hexagonal Gd5Rh3 (space group P63/mcm, hexagonal) by r2SCAN => cell volume V 381.1 Å³, number of atoms in the cell 16
monoclinic Pb3Te4 (space group C2/m, monoclinic) by PBEsol => cell volume V (14 atoms) 479.5 Å³
rock-salt BaSe (space group Fm-3m, cubic) by rev-vdW-DF2 => cell volume V (Z = 4) 296.6 Å³, volume per atom 37.08 Å³
monoclinic VRh8Ga2 (space group C2/m, monoclinic) by r2SCAN => cell volume V 301.4 Å³, number of formula units Z 2, volume per atom 13.70 Å³
rhombohedral Cs4ZnAs2 (space group R-3m, rhombohedral) by HSE06 => cell volume V (hexagonal axes, Z = 3) 979.7 Å³, volume per atom 46.65 Å³
orthorhombic SiGeC14 (space group Imm2, orthorhombic) by GFN1-xTB (tight binding) => cell volume V 227.0 Å³, number of formula units Z 2
Ir by PBEsol => cell volume V 56.33 Å³, number of atoms in the cell 4
orthorhombic WMoO6 (space group Amm2, orthorhombic) by MACE-MPA-0 (machine-learned potential) => cell volume V 234.4 Å³, number of formula units Z 2
orthorhombic TaCoNi2 (space group Amm2, orthorhombic) by TM => cell volume V 188.8 Å³, number of formula units Z 4, volume per atom 11.80 Å³
tetragonal YTaO4 (space group I-4m2, tetragonal) by PBEsol => cell volume V (Z = 2) 174.8 Å³, volume per atom 14.56 Å³
rock-salt HfN (space group Fm-3m) by PBE => cell volume V 93.85 Å³, number of atoms in the cell 8
Mg5S3Te2 (space group Immm) by r2SCAN => cell volume V 421.1 Å³, number of atoms in the cell 20